First-principles data

When Y2RhSnSi [C2/m] is calculated with DFT (r2SCAN), the Rh–Si nearest-neighbor distance is 2.43 Å, the Rh–Sn nearest-neighbor distance is 2.86 Å, the Y–Si nearest-neighbor distance is 2.91 Å and the Y–Rh nearest-neighbor distance is 2.93 Å.
We ran DFT (r2SCAN) on MgZrZn11 [C2/m] and found that its distance between nearest zinc atoms is 2.51 Å, its Mg–Zn nearest-neighbor distance is 2.59 Å and its Zr–Zn nearest-neighbor distance is 3.04 Å.
When NbPd2Pt4 [C2/m] is calculated with DFT (r2SCAN), the distance between nearest palladium atoms is 2.73 Å, the Pd–Pt nearest-neighbor distance is 2.76 Å and the Nb–Pt nearest-neighbor distance is 2.77 Å.
When caesium triborate [P2_12_12_1] is calculated with DFT (r2SCAN), the B–O nearest-neighbor distance is 1.35 Å and the Cs–O nearest-neighbor distance is 3.03 Å.
We ran r2SCAN+rVV10 on Cs2NaAcI6 [Fm-3m] and found that its Na–I nearest-neighbor distance is 3.06 Å, its Ac–I nearest-neighbor distance is 3.21 Å and its Cs–I nearest-neighbor distance is 4.43 Å.
When BaAgInTe3 [P21/m] is calculated with r2SCAN+rVV10, the In–Te nearest-neighbor distance is 2.75 Å, the Ag–Te nearest-neighbor distance is 2.84 Å and the Ba–Te nearest-neighbor distance is 3.41 Å.
When CrTi2Te4 [C2/m] is calculated with DFT (r2SCAN), the Ti–Te nearest-neighbor distance is 2.75 Å and the Cr–Te nearest-neighbor distance is 2.83 Å.
When TlCu2S2 [I4/mmm] is calculated with DFT (r2SCAN), the Cu–S nearest-neighbor distance is 2.33 Å and the Tl–S nearest-neighbor distance is 3.34 Å.
When TiVRu2 [Fm-3m] is calculated with DFT (r2SCAN), the Ti–Ru nearest-neighbor distance is 2.62 Å and the V–Ru nearest-neighbor distance is 2.62 Å.
When NaGdRe4O16·4H2O [P-4n2] is calculated with DFT (r2SCAN), the O–H nearest-neighbor distance is 0.97 Å, the Re–O nearest-neighbor distance is 1.72 Å, the Gd–O nearest-neighbor distance is 2.39 Å and the Na–O nearest-neighbor distance is 2.42 Å.
We ran r2SCAN+rVV10 on CoTaS4 [Pmn21] and found that its Co–S nearest-neighbor distance is 2.22 Å and its Ta–S nearest-neighbor distance is 2.29 Å.
We ran r2SCAN+rVV10 on CsLiPbSe2 [C2/m] and found that its Li–Se nearest-neighbor distance is 2.57 Å, its Pb–Se nearest-neighbor distance is 2.74 Å and its Cs–Se nearest-neighbor distance is 3.57 Å.
When CuCd2V2O8 [P-1] is calculated with DFT (r2SCAN), the V–O nearest-neighbor distance is 1.69 Å, the Cu–O nearest-neighbor distance is 1.90 Å and the Cd–O nearest-neighbor distance is 2.19 Å.
When Rb2LiCrS4 [Fddd] is calculated with r2SCAN+rVV10, the Cr–S nearest-neighbor distance is 2.12 Å, the Li–S nearest-neighbor distance is 2.35 Å and the Rb–S nearest-neighbor distance is 3.35 Å.
We ran DFT (r2SCAN) on Li2ZnGa [F-43m] and found that its Li–Ga nearest-neighbor distance is 2.64 Å, its distance between nearest lithium atoms is 2.64 Å and its Li–Zn nearest-neighbor distance is 2.64 Å.
We ran DFT (r2SCAN) on CuCrSnSe4 [Imma] and found that its Cu–Se nearest-neighbor distance is 2.42 Å, its Cr–Se nearest-neighbor distance is 2.56 Å and its Sn–Se nearest-neighbor distance is 2.69 Å.
We ran DFT (r2SCAN) on La3SiO2N3 [Fmm2] and found that its Si–O nearest-neighbor distance is 1.72 Å, its Si–N nearest-neighbor distance is 1.73 Å, its La–N nearest-neighbor distance is 2.42 Å and its La–O nearest-neighbor distance is 2.47 Å.
We ran r2SCAN+U on BaSr7Cu3Co5O24 [Cm] and found that its Co–O nearest-neighbor distance is 1.79 Å, its Cu–O nearest-neighbor distance is 1.90 Å, its Sr–O nearest-neighbor distance is 2.63 Å and its Ba–O nearest-neighbor distance is 2.75 Å.
We ran r2SCAN+U on Sr2CoScO5 [P2_1] and found that its Co–O nearest-neighbor distance is 1.77 Å, its Sc–O nearest-neighbor distance is 2.02 Å and its Sr–O nearest-neighbor distance is 2.49 Å.
We ran DFT (r2SCAN) on Zr3PdCu2Al3 [P-62m] and found that its Cu–Al nearest-neighbor distance is 2.52 Å, its Pd–Al nearest-neighbor distance is 2.61 Å and its Zr–Pd nearest-neighbor distance is 2.78 Å.
We ran DFT (r2SCAN) on Cu3MgScSe4 [P-43m] and found that its Sc–Se nearest-neighbor distance is 2.50 Å, its Cu–Se nearest-neighbor distance is 2.51 Å and its Mg–Se nearest-neighbor distance is 2.54 Å.
When CsCe2AgS5 [I4/mcm] is calculated with r2SCAN+rVV10, the Ag–S nearest-neighbor distance is 2.52 Å, the Ce–S nearest-neighbor distance is 2.69 Å and the Cs–S nearest-neighbor distance is 3.57 Å.
We ran DFT (r2SCAN) on La2Pd4AgSn3 [P-4m2] and found that its Pd–Sn nearest-neighbor distance is 2.58 Å, its Pd–Ag nearest-neighbor distance is 2.68 Å and its La–Pd nearest-neighbor distance is 3.49 Å.
When HfGa2 [I41/amd] is calculated with DFT (r2SCAN), the distance between nearest gallium atoms is 2.74 Å and the Hf–Ga nearest-neighbor distance is 2.76 Å.
We ran DFT (r2SCAN) on CoRhSe4 [P2_1/c] and found that its distance between nearest selenium atoms is 2.44 Å, its Co–Se nearest-neighbor distance is 2.48 Å and its Rh–Se nearest-neighbor distance is 2.50 Å.
We ran r2SCAN+rVV10 on NpGeBr6 [C2/m] and found that its Np–Br nearest-neighbor distance is 2.75 Å and its Ge–Br nearest-neighbor distance is 2.78 Å.
We ran DFT (r2SCAN) on Hf2TaMn9 [R-3m] and found that its distance between nearest manganese atoms is 2.47 Å, its Hf–Mn nearest-neighbor distance is 2.87 Å and its Ta–Mn nearest-neighbor distance is 2.94 Å.
We ran DFT (r2SCAN) on Hf2S [P-3m1] and found that its Hf–S nearest-neighbor distance is 2.59 Å.
When Sr3AgAl4 [Pmmn] is calculated with DFT (r2SCAN), the Ag–Al nearest-neighbor distance is 2.69 Å, the distance between nearest aluminum atoms is 2.69 Å and the Sr–Ag nearest-neighbor distance is 3.09 Å.
We ran DFT (r2SCAN) on NbCuIn2 [P4/mmm] and found that its Cu–In nearest-neighbor distance is 2.92 Å and its Nb–In nearest-neighbor distance is 2.92 Å.
We ran DFT (r2SCAN) on benitoite-type BaTiGe3O9 and found that its Ge–O nearest-neighbor distance is 1.73 Å, its Ti–O nearest-neighbor distance is 1.95 Å and its Ba–O nearest-neighbor distance is 2.80 Å.
We ran DFT (r2SCAN) on ramsdellite titania and found that its Ti–O nearest-neighbor distance is 1.87 Å.